* LiMnO2 [I41/amd]: r2SCAN+U density 4.38 g/cm3, electronic density of states at the Fermi level N(EF) 0.14 per eV per atom; vs measured: LiMnO2 (orthorhombic, Pmmn): density = 4.2 g/cm³
* rhombohedral Li₂Ga₃ [R3̄m, No. 166]: r²SCAN density 4.62 g/cm3, energy of cohesion 2.53 eV atom⁻¹, electronic density of states at the Fermi level N(EF) 0.27 per eV per atom
* NaZrNSe [Pmmn]: r2SCAN+rVV10 density 4.64 g/cm3, energy relative to competing phases -10 meV per atom
* rhombohedral Na₅Si(PO₄)₃ [R3c, No. 161]: GGA-PBEsol density 3.12 g/cm3
* Co2HfGa [Fm-3m]: r²SCAN density 11.14 g/cm3, energy relative to competing phases -72 meV per atom, energy of cohesion 5.12 eV atom⁻¹, electronic density of states at the Fermi level N(EF) 0.24 per eV per atom
* hexagonal KCaAs [P6₃/mmc, No. 194]: r²SCAN density 3.16 g/cm3, energy relative to competing phases 101 meV per atom, energy of cohesion 2.87 eV atom⁻¹
* CaSb2 [P21/m]: r2SCAN+rVV10 density 5.46 g/cm3, energy relative to competing phases 1 meV per atom, energy of cohesion 3.32 eV atom⁻¹, electronic density of states at the Fermi level N(EF) 0.20 per eV per atom
* rhombohedral TiV₃O₆ [R3, No. 146]: r2SCAN+U density 4.80 g/cm3, energy relative to competing phases -2 meV per atom